Calculated properties

crystal & space group & case & method & result \\
\hline
HfTi2N & Cmmm & (100) surface, ending in HfTi2N over HfTi2N & r2SCAN & displacement of surface titanium atoms away from the middle of the slab -0.03 angstrom; displacement of surface hafnium atoms away from the middle of the slab -0.11 angstrom; displacement of surface nitrogen atoms away from the middle of the slab 0.10 angstrom \\
beta-digallium triselenide(010) surface & Cc & outermost layer Se, subsurface GaSe & r2SCAN & displacement of surface selenium atoms away from the middle of the slab 0.07 angstrom \\
Ba3(PO4)2 & R-3m & (01-12) surface, ending in BaO over O & r2SCAN & displacement of surface barium atoms away from the middle of the slab -0.23 angstrom; displacement of surface oxygen atoms away from the middle of the slab 0.10 angstrom \\
BaCaFeF$_{7}$ (barium calcium iron fluoride) & P2/c & (111) surface plane, outermost layer F, subsurface 3 F & r²SCAN+U & displacement of surface fluorine atoms away from the middle of the slab -0.17 angstrom \\